Calculated properties

B19 VPt; PBEsol+DMFT; electronic heat capacity coefficient γ 6.564 mJ/(mol K²)
RuIrO$_4$ (Pmn2$_1$, orthorhombic), biaxial ε$_∥$ = -1.2%, (001) plane; PBEsol+DMFT; electronic heat capacity coefficient γ 11.022 mJ/(mol K²)
PtCo$_5$Al$_6$ (Cmmm, orthorhombic), pressurized to 2 GPa; PBEsol+DMFT; electronic heat capacity coefficient γ 37.73 mJ/(mol K²)
Nb$_2$Pt (C2/m, monoclinic); PBEsol+DMFT; electronic heat capacity coefficient γ 5.613 mJ/(mol K²)
HfTa$_2$NbC$_4$ (P4/mmm, tetragonal); PBEsol+DMFT; electronic heat capacity coefficient γ 6.056 mJ/(mol K²)
HfZrMo$_3$Cr (R3m, rhombohedral); PBEsol+DMFT; electronic heat capacity coefficient γ 8.856 mJ/(mol K²)
Mg$_2$VTaN$_4$ (P2/m, monoclinic); PBEsol+DMFT; electronic heat capacity coefficient γ 44.296 mJ/(mol K²)
TaVGe (P$\bar{6}$2m, hexagonal); PBEsol+DMFT; electronic heat capacity coefficient γ 17.145 mJ/(mol K²)
Fe$_5$B$_2$Si (I4/mcm, tetragonal), under uniaxial strain of +2.4% in the [100] direction; PBEsol+DMFT; electronic heat capacity coefficient γ 97.68 mJ/(mol K²)
Pd$_6$AgGa$_2$ (Fmmm, orthorhombic); PBEsol+DMFT; electronic heat capacity coefficient γ 6.318 mJ/(mol K²)
Hf$_5$Mn$_4$Fe (P4/mmm, tetragonal); PBEsol+DMFT; electronic heat capacity coefficient γ 39.65 mJ/(mol K²)
TiAuZn$_2$ (P4/mmm, tetragonal); PBEsol+DMFT; electronic heat capacity coefficient γ 13.892 mJ/(mol K²)